With r2SCAN+rVV10, we obtain for Er6NiI10 (P-1, No. 2) an electron effective mass at 9° from the b axis of 0.58 m₀, an electron effective mass along an axis tilted 9 degrees from [10−1] of 0.61 m₀ and an electron effective mass along an axis tilted 26 degrees from [111] of 1.3 m₀.